{"compound": "Y₄CI₅", "space_group": "C2/m", "method": "r²SCAN+rVV10", "formation energy from the elements [eV per atom]": -1.32}
{"compound": "Zr₇Pt₃", "space_group": "P6₃mc", "method": "DFT (r2SCAN)", "remark": "metallic, and in good metals electrons carry most of the heat", "B/G ratio": 3.28, "v_l [km/s]": 4.14, "shear sound velocity [km/s]": 1.93, "Debye sound velocity v_D [km/s]": 2.17, "Debye temperature (Θ_D) [K]": 232, "lower limit of lattice thermal conductivity [W/(m·K)]": 0.57}
{"compound": "P63/mmc Zr(0001) on Fm-3m BaF2(111), fit 2", "method": "r²SCAN+rVV10", "shortest interatomic distance across the interface [Å]": 2.21, "interface dipole Δ [eV]": 2.59}
{"compound": "CsNa2Y2(BO3)(PO4)2", "space_group": "Cmcm", "method": "DFT (r2SCAN)", "ΔE_hull [meV atom⁻¹]": 0.0, "cohesive energy (E_coh) [eV per atom]": 5.86, "calculated density [g/cm3]": 3.64}
{"compound": "FeCr₂O₄", "space_group": "Cmcm", "method": "r²SCAN+U shifted to the HSE06 gap", "static index of refraction (electronic only)": 2.30, "electronic contribution to the dielectric constant": 5.27, "RI at 589 nm": 2.39, "optical birefringence (λ → ∞)": 0.062, "birefringence Δn at 589 nm": 0.077, "absorption threshold for vertical transitions at α = 1 μm⁻¹ [eV]": 3.04, "measured": "FeCr2O4 (chromite, Fd-3m): refractive index 2.16 (at 589 nm)"}
{"compound": "Ni₂Mn₃Cr(PO₄)₆", "space_group": "P1", "method": "r²SCAN+U shifted to the HSE06 gap", "computed E_onset − E_g [eV]": 0.10, "absorption threshold for vertical transitions at α = 10 μm⁻¹ [eV]": 2.55, "α_dir(589 nm) [per μm]": 0.00, "ideal solar cell efficiency for a 0.5 μm thick absorber with direct absorption only [%]": 17.8}
{"compound": "Ti₄Mn₃Cu", "space_group": "P4/mmm", "method": "DFT (r2SCAN)", "formation energy from the elements [eV per atom]": -0.12}
{"compound": "La₂GaFeO₆", "space_group": "R3̄", "method": "optB88-vdW+SOC", "remark": "not the ground state", "total magnetic moment per atom [μB per atom]": 0.50}
{"compound": "Sr₂RhSnO₆", "space_group": "P2₁/c", "method": "hybrid DFT (HSE06)", "max. abs. magnetic moment per Rh atom (within atomic spheres) [Bohr magnetons]": 0.58}
{"compound": "MnZnGe", "space_group": "F4̄3m", "system": "double counting: fixed, bands: pbesol, kelvin: 600", "method": "PBEsol+DMFT at 600 K with a fixed double counting", "share of the density of states projected onto magnetic ions at the poorer gap edge in dynamical mean-field theory (0 if there is no gap or a wide band sets it) [%]": 0.00, "mean long-time local moment on manganese in dynamical mean-field theory [Bohr magnetons]": 2.96}
{"compound": "AmHf(BO₃)₂", "space_group": "R3̄c", "method": "r²SCAN shifted to the HSE06 gap", "static index of refraction (electronic only)": 1.93, "electronic contribution to the dielectric constant": 3.74, "RI at 589 nm": 2.04, "optical birefringence (λ → ∞)": 0.021, "birefringence Δn at 589 nm": 0.017, "absorption threshold for vertical transitions at α = 1 μm⁻¹ [eV]": 2.72}
{"compound": "LaIrPt", "space_group": "P6̄m2", "method": "DFT (r2SCAN)", "La 5d orbital occupancy per atom": 2.0, "E_F-referenced center of mass of the occupied La 5d partial DOS [eV]": -2.71, "La 4f orbital occupancy per atom": 0.2, "E_F-referenced center of mass of the occupied La 4f partial DOS [eV]": -1.68, "Ir 5d orbital occupancy per atom": 8.1, "E_F-referenced center of mass of the occupied Ir 5d partial DOS [eV]": -2.12}